Simulation summary

r2SCAN predicts that alpha-Mg$_{2}$C$_{3}$ has an α$_{a}$ (300 K) of 3.3 ppm/°C, a b-axis CTE at 300 K of 10.7 ppm/°C and a linear thermal expansion coefficient along the c axis at 300 K of 9.8 ppm/°C. r2SCAN predicts that Ni3PtSi4 [P21/m] has an α$_{a}$ (300 K) of 11.5 ppm/°C, a b-axis CTE at 300 K of 1.4 ppm/°C and a linear thermal expansion coefficient along the c axis at 300 K of 15.1 ppm/°C. r2SCAN predicts that Ba$_{3}$Si$_{6}$O$_{12}$N$_{2}$ [P-3, No. 147] has an α$_{a}$ (300 K) of 6.4 ppm/°C, a b-axis CTE at 300 K of 6.4 ppm/°C and a linear thermal expansion coefficient along the c axis at 300 K of 14.6 ppm/°C. r2SCAN predicts that stillwellite-type LaGeBO$_{5}$ [P3$_{1}$, No. 144] has an α$_{a}$ (300 K) of 1.3 ppm/°C, a b-axis CTE at 300 K of 1.3 ppm/°C and a linear thermal expansion coefficient along the c axis at 300 K of 10.2 ppm/°C. r2SCAN predicts that FeCo$_{3}$ [P4/mmm, No. 123] has an α$_{a}$ (300 K) of 8.9 ppm/°C, a b-axis CTE at 300 K of 8.9 ppm/°C and a linear thermal expansion coefficient along the c axis at 300 K of 6.8 ppm/°C. r2SCAN predicts that SrV$_{2}$O$_{6}$ [Pnma, No. 62] has an α$_{a}$ (300 K) of 6.7 ppm/°C, a b-axis CTE at 300 K of 9.3 ppm/°C and a linear thermal expansion coefficient along the c axis at 300 K of 17.7 ppm/°C. r2SCAN gives TiPtSi [Pnma, No. 62] an α$_{a}$ (300 K) of 7.2 ppm/°C, a b-axis CTE at 300 K of 10.4 ppm/°C and a linear thermal expansion coefficient along the c axis at 300 K of 7.4 ppm/°C.